At the DFT (r2SCAN) level, orthorhombic Sr3Mn2O5 in Cmmm shows a density of states within about 0.2 eV of the Fermi level of 0.135 states/eV per atom, a spin polarisation near the Fermi level of 7.01 % and a largest spin moment on one atom of 3.444 μB.